Simulation summary

Cu5Li2S5 (space group P3m1, no. 156) by r2SCAN => conventional cell volume 187.6 Å³, number of formula units Z 1
Cd5Ba (space group P6/mmm, no. 191) by r²SCAN+SOC => conventional cell volume 157.9 Å³, number of formula units Z 1, volume per atom 26.32 Å³
MoMnIr6 (space group P-6m2) by HSE06 (remark: not the ground state) => conventional cell volume (Z = 1) 112.8 Å³, volume per atom 14.10 Å³
Al4Co2MoTa (space group Pmm2, no. 25) by PBE (remark: not the ground state) => conventional cell volume (8 atoms) 115.0 Å³